First-principles data

crystal & symmetry & method & lowest mode Grüneisen parameter among Γ-point phonons above 50 cm⁻¹ & −∂ln ω/∂ln V of the highest-frequency phonon at Γ & Raman pressure coefficient ∂ω/∂p (highest-frequency Raman line) [cm⁻¹ per GPa] & pressure derivative of the highest zone-centre vibrational frequency [cm⁻¹ per GPa] & highest Γ-point phonon frequency without LO–TO splitting [cm-1] & B (hydrostatic compression) [GPa] \\
\hline
tetragonal Co2AlGe2 (cobalt aluminum germanide) & P4/nmm, #129 & r²SCAN+rVV10 & 1.07 & 2.11 & 4.38 & 4.38 & 314 & 151 \\